Compound	Space group	Functional	Remark	Result
KH2F3	Immm, no. 71	DFT-r2SCAN	-	unit-cell volume (12 atoms) 179.4 Å³; volume per atom 14.95 Å³
K2SnF6	P-31c	PBE0	-	unit-cell volume (18 atoms) 347.8 Å³
Al5GaO9	P-3, no. 147	DFT-r2SCAN	-	unit-cell volume 260.7 Å³; number of formula units Z 2
AsSbSe2Te	R3m	PBE+D3(BJ)	-	unit-cell volume (hexagonal axes) 385.4 Å³; number of atoms in the cell 15
RbP	P2_12_12_1, no. 19	LAK	-	unit-cell volume 498.2 Å³; number of formula units Z 8
anduoite (RuAs2)	-	DFT-PBEsol	-	unit-cell volume (Z = 2) 99.43 Å³
Ca15ScSbO48Se15	P1, no. 1	r2SCANh	-	unit-cell volume (80 atoms) 1122 Å³; volume per atom 14.02 Å³
RbKNa2Se2	P4mm	DFT-r2SCAN	-	unit-cell volume (6 atoms) 180.1 Å³
Au4Ti	I4/m, no. 87	HISS	-	unit-cell volume (Z = 2) 167.9 Å³
Ta4CoIr3Ge4	Pm	PET-OMat-S (machine-learned potential)	-	unit-cell volume 184.7 Å³; number of atoms in the cell 12; volume per atom 15.39 Å³
AuYGeS3	Pnma, no. 62	DFT-r2SCAN	-	unit-cell volume (24 atoms) 540.2 Å³
KSiON	Pca21	DFT-r2SCAN	-	unit-cell volume 215.8 Å³; number of atoms in the cell 16; volume per atom 13.49 Å³
CuLiSe	F-43m, no. 216	PET-OMat-S (machine-learned potential)	-	unit-cell volume 198.5 Å³; number of formula units Z 4
SnO	Pnma	DFT (LDA)	doubtful: it relaxed to a cell whose proportions differ from the given one's by over 8%	unit-cell volume 133.6 Å³; number of formula units Z 4
SnTi2HfS8	C2/m, no. 12	PET-OMAD-S (machine-learned potential)	-	unit-cell volume (24 atoms) 497.9 Å³
SbS	P-3m1	optPBE-vdW	-	unit-cell volume (12 atoms) 321.6 Å³
La2SrSnO6	R-3	PET-OMAD-S (machine-learned potential)	-	unit-cell volume (hexagonal axes) 482.9 Å³; number of atoms in the cell 30
Cu2Mg	Fd-3m, no. 227	rVV10	-	unit-cell volume 352.4 Å³; number of atoms in the cell 24; volume per atom 14.68 Å³
NiScGe	P6_3mc, no. 186	DFT-r2SCAN	-	unit-cell volume (Z = 2) 93.16 Å³
ReAgO4	I-4, no. 82	DFT-r2SCAN	-	unit-cell volume 340.5 Å³; number of formula units Z 2
InCdAgSe3	Cc, no. 9	r2SCAN+rVV10	-	unit-cell volume 669.4 Å³; number of atoms in the cell 24; volume per atom 27.89 Å³
Ti4C3O	R-3m, no. 166	DFT-r2SCAN	-	unit-cell volume (hexagonal axes) 242.6 Å³; number of formula units Z 3
Ta5Pd	Cmmm	SevenNet-l3i5 (machine-learned potential)	-	unit-cell volume (12 atoms) 214.6 Å³
1T-MnLi2O2	-	DFT (LDA)	-	unit-cell volume 44.53 Å³; number of atoms in the cell 5; volume per atom 8.905 Å³
Sn3Mg5Cs2	I4/mmm, no. 139	PET-OMAD-S (machine-learned potential)	-	unit-cell volume 613.8 Å³; number of formula units Z 2
Sn2SSeTe2	P3m1, no. 156	DFT (LDA)	-	unit-cell volume 152.8 Å³; number of formula units Z 1
MnTl2TeO6	P-31c, no. 163	r2SCAN+U+rVV10	-	unit-cell volume (20 atoms) 324.4 Å³; volume per atom 16.22 Å³
AuPt2Sr6	P-31m, no. 162	BLYP	-	unit-cell volume (Z = 1) 369.7 Å³
ZrSi2O6	C222, no. 21	r2SCAN+rVV10	-	unit-cell volume (18 atoms) 305.0 Å³
Li3Fe5S8	P-4	DFT-r2SCAN	-	unit-cell volume (Z = 1) 310.9 Å³
Cd2ZnTe3	Imm2	DFT-PBEsol	-	unit-cell volume 383.2 Å³; number of formula units Z 2
LiF	P6_3/mmc, no. 194	CHGNet 0.3.0 (machine-learned potential)	-	unit-cell volume 39.92 Å³; number of formula units Z 2